Simulation summary

La2Pd2Ge (Immm, orthorhombic); PBEsol+DMFT; Sommerfeld parameter γ: 4.500 mJ/(mol K²)
La2Mn2Si2N (C2/m); r2SCAN meta-GGA; distance to the convex hull: 35 meV atom⁻¹; cohesive energy E_c: 4.92 eV/atom; N(E_F): 0.28 per eV per atom; unrenormalised electronic heat capacity coefficient: 4.62 mJ/(mol K²); mass density: 5.79 g/cm^3